DFT results

| compound | space group | case | method | remark | top optical phonon [cm⁻¹] |
|---|---|---|---|---|---|
| monoclinic C<sub>2</sub>H<sub>8</sub>Co<sub>2</sub>O<sub>8</sub>P<sub>2</sub> | No. 14 | - | r2SCAN+rVV10 | without LO-TO splitting | 3593 |
| tetragonal Zr<sub>2</sub>As (zirconium arsenide) | No. 129 | - | hybrid DFT (HSE06) | without LO-TO splitting | 316 |
| orthorhombic Cs<sub>2</sub>MgGe (cesium magnesium germanide) | No. 63 | - | SOGGA | without LO-TO splitting | 325 |
| rhombohedral Ga<sub>2</sub>CaB<sub>2</sub>O<sub>7</sub> | No. 155 | - | SevenNet-l3i5 (machine-learned potential) | without LO-TO splitting | 1208 |
| tetragonal ScIn<sub>2</sub>AlN<sub>4</sub> (scandium indium aluminum nitride) | No. 82 | - | PET-OMat-S (machine-learned potential) | without LO-TO splitting | 631 |
| Ca2ZnNi2 | Immm | +0.8% biaxial strain in the (100) plane | DFT (PBEsol) | without LO-TO splitting | 223 |
| Cd3Zn3S2Se4 | Pm | - | PET-MAD-S 1.6 (machine-learned potential) | without LO-TO splitting | 305 |
| TlAlMo2O8 | P-3m1 | - | DFT (PBEsol) | without LO-TO splitting | 995 |
| orthorhombic K<sub>4</sub>Nb<sub>6</sub>O<sub>17</sub> (potassium niobium oxide) | No. 33 | - | PBE+D3 | without LO-TO splitting | 900 |
| rhombohedral SmTlSe<sub>2</sub> (samarium thallium selenide) | No. 166 | - | DFT (PBEsol) | without LO-TO splitting | 150 |
| Ca2Co2BSi | Immm | -1% biaxial strain in the (100) plane | hybrid DFT (HSE06) | without LO-TO splitting | 839 |
| Ga3AsS3 | Cm | - | DFT (r2SCAN) | without LO-TO splitting | 394 |
| monoclinic In<sub>2</sub>GaAlSe<sub>4</sub> (indium gallium aluminum selenide) | No. 5 | +1.5% equibiaxial strain in (001) | DFT (PBEsol) | without LO-TO splitting | 357 |
| rhombohedral Cs<sub>3</sub>K<sub>2</sub>AgSb<sub>2</sub> (cesium potassium silver antimonide) | No. 166 | - | DFT (PBEsol) | without LO-TO splitting | 182 |
| Ti3Cu4 | I4/mmm | +1% uniaxial strain along [001] | DFT (r2SCAN) | without LO-TO splitting | 320 |
| monoclinic AlGa<sub>2</sub>PAs<sub>2</sub> | No. 8 | - | DFT (PBEsol) | without LO-TO splitting | 415 |
| Cs4OI2 | I4/mmm | - | DFT (r2SCAN) | without LO-TO splitting | 209 |
| cubic intermetallic CoFe<sub>7</sub> | No. 225 | - | EAM (force field) | without LO-TO splitting | 278 |
| orthorhombic LuAlTa<sub>2</sub>O<sub>8</sub> (lutetium aluminum tantalum oxide) | No. 44 | - | MACE-MPA-0 (machine-learned potential) | without LO-TO splitting | 823 |
| MoS3 | Imma | +2% biaxial strain in the (001) plane, other dimensions held | GFN1-xTB (tight binding) | without LO-TO splitting | 399 |
| trigonal HfZr<sub>2</sub>C<sub>3</sub> (hafnium zirconium carbide) | No. 164 | - | DFT (r2SCAN) | without LO-TO splitting | 658 |
| monoclinic Si<sub>2</sub>SnGe | No. 9 | ε_[001] = +2%, uniaxial | DFT (r2SCAN) | without LO-TO splitting | 468 |
| PdIn5 | P4/mmm | - | DFT (LDA) | without LO-TO splitting | 167 |
| triclinic Cs<sub>2</sub>Mg(H<sub>2</sub>P<sub>2</sub>O<sub>7</sub>)<sub>2</sub>·2H<sub>2</sub>O | No. 2 | - | DFT (r2SCAN) | without LO-TO splitting | 3529 |
| tetragonal intermetallic Nb<sub>3</sub>WMo<sub>4</sub> | No. 123 | - | MACE-MPA-0 (machine-learned potential) | without LO-TO splitting | 257 |
| YSi2 | P6/mmm | -0.8% uniaxial strain along [0001] | DFT (r2SCAN) | without LO-TO splitting | 401 |
| HfAl4C4 | P-3m1 | - | DFT (r2SCAN) | without LO-TO splitting | 871 |
| rhombohedral intermetallic LaRhCo<sub>2</sub> | No. 166 | - | DFT (r2SCAN) | without LO-TO splitting | 249 |
| tetragonal TiZrSb (titanium zirconium antimonide) | No. 107 | - | MACE-MPA-0 (machine-learned potential) | without LO-TO splitting | 190 |
| tetragonal SrLi<sub>4</sub>Ge<sub>3</sub> (strontium lithium germanide) | No. 123 | - | SevenNet-0 (machine-learned potential) | doubtful: it relaxed to a cell whose proportions differ from the given one's by over 8%; without LO-TO splitting | 382 |
| tetragonal intermetallic WNi<sub>4</sub> | No. 87 | ε_[110] = +2.4%, uniaxial | DFT (PBEsol) | without LO-TO splitting | 271 |
| orthorhombic SbF<sub>3</sub> | No. 62 | - | r2SCAN+rVV10 | without LO-TO splitting | 581 |